{"formula": "BaZr(BO3)2", "sg": "R-3c, No. 167", "xc": "G₀W₀@r²SCAN", "G0W0 Fermi surface complexity factor for electrons": 1.2, "smallest principal electron effective mass (G₀W₀) [m_0]": 1.06, "maximum eigenvalue of the G0W0 electron effective mass tensor [m_0]": 3.41, "assured Nv*K* for electrons from one-shot GW": 1.2, "assured DOS mass md* for electrons from G₀W₀ [m_0]": 1.57}